Task: estimate the r2SCAN+rVV10 shifted to the HSE06 gap result for K2MnNp2Se6 (potassium manganese neptunium selenide) (space group C2/m).
Answer: refractive index n along [010] at λ = 589 nm 2.35, refractive index n for 589 nm light polarised normal to (001) 2.29 and refractive index along the a axis at 589 nm 3.08

Q: What does r2SCAN+U+rVV10 shifted to the HSE06 gap give for WCl4 (tungsten chloride) (space group P-1)?
A: The refractive index at 589 nm in a direction 37° from the b axis is 2.02, the n(589 nm) at 44° from the a axis is 2.28 and the RI at 589 nm (50° from the c axis) is 2.66.

Q: What does r2SCAN+U shifted to the HSE06 gap give for CaFe4O6 (calcium iron oxide) (space group Cmcm)?
A: The refractive index along the a axis at 589 nm is 2.45, the refractive index n along [010] at λ = 589 nm is 1.98 and the nc(589 nm) is 2.36.

Task: estimate the r2SCAN shifted to the HSE06 gap result for Ca2CrO4(IO3)2·H2O (space group P21/c).
Answer: n(589 nm) at 23° from the a axis 1.95, refractive index n along [010] at λ = 589 nm 1.95 and RI at 589 nm (40° from the c axis) 1.99

Q: What does r2SCAN+rVV10 shifted to the HSE06 gap give for K3TmBi2S6 (space group C2/m)?
A: The refractive index n for 589 nm light polarised normal to (001) is 2.53, the refractive index along the a axis at 589 nm is 2.84 and the refractive index n along [010] at λ = 589 nm is 2.84.

Q: What does r2SCAN shifted to the HSE06 gap give for Rb2TlNpO6 (space group I4/mmm)?
A: The no(589 nm) is 2.10 and the nc(589 nm) is 2.16.

Task: estimate the r2SCAN shifted to the HSE06 gap result for Rb4PmAc3O8 (rubidium promethium actinium oxide) (space group R-3m).
Answer: no(589 nm) 1.91 and nc(589 nm) 1.83

Q: What does r2SCAN shifted to the HSE06 gap give for RbSmP4O12 (space group C2/c)?
A: The n(589 nm) at 11° from the a axis is 1.61, the refractive index n along [010] at λ = 589 nm is 1.61 and the RI at 589 nm (32° from the c axis) is 1.63.

Q: What does r2SCAN shifted to the HSE06 gap give for Sc6WO12 (scandium tungsten oxide) (space group R-3)?
A: The no(589 nm) is 2.19 and the nc(589 nm) is 2.15.

Q: What does r2SCAN shifted to the HSE06 gap give for BaCa2MoN4 (barium calcium molybdenum nitride) (space group Pmn21)?
A: The refractive index along the a axis at 589 nm is 2.43, the refractive index n along [010] at λ = 589 nm is 2.43 and the nc(589 nm) is 2.40.